Computed values

| compound | symmetry | theory | result |
|---|---|---|---|
| Ca₂Pd₄GaSb₃ | P4̄m2 | r2SCAN meta-GGA | Pd 4d orbital occupancy per atom 9.4; centre of gravity of the occupied Pd 4d states with respect to the Fermi energy -3.46 eV; Ga 4s orbital occupancy per atom 1.4; centre of gravity of the occupied Ga 4s states with respect to the Fermi energy -6.32 eV; Ga 4p orbital occupancy per atom 2.3; centre of gravity of the occupied Ga 4p states with respect to the Fermi energy -3.08 eV |
| Rb₂InBiBrCl₅ | P1 | r2SCAN meta-GGA | conduction-band effective mass 0.53 m_0 |
| KNa2RhH6 | P-3m1 | r2SCAN shifted to the HSE06 gap | refractive index for 589 nm light polarised normal to the c axis 1.74; refractive index nc at 589 nm 1.75 |
| CsCaCuF₆ | Imma | r2SCAN meta-GGA | EFG tensor eigenvalue Vzz for Cs 2.07 ×10²¹ V/m²; ηQ(Cs) 0.90; magnitude of e²qQ/h at the Cs site 0.172 MHz; highest ν_NQR(Cs) 0.034 MHz; EFG tensor eigenvalue Vzz for Ca 4.39 ×10²¹ V/m²; ηQ(Ca) 0.71 |
| NaPaGeO₅ | C2/c | r2SCAN shifted to the HSE06 gap | n(0) 1.78; ion-clamped dielectric constant 3.17; RI at 589 nm 1.81; double refraction at long wavelengths 0.056; birefringence at a wavelength of 589 nm 0.061; V-number 43 |
| AuAg2SnBi | P3m1 | MACE-MPA-0 (machine-learned potential) | frequency of the lowest Γ-point optical mode (negative values denote imaginary frequencies) 55.02 1/cm |
| ScTaB4 | P6/mmm | r2SCAN meta-GGA | density 7.893 g/cm3; mean nearest-neighbor separation 2.012 Å; lattice constant a 3.083 Å; length of lattice vector c 6.878 Å; mean distance d_avg of the 12 nearest atoms from the Ta site 2.446 Å |
| GaAl2As3 | P63mc | GW (G0W0 from r2SCAN) | calculated band gap 1.84 eV |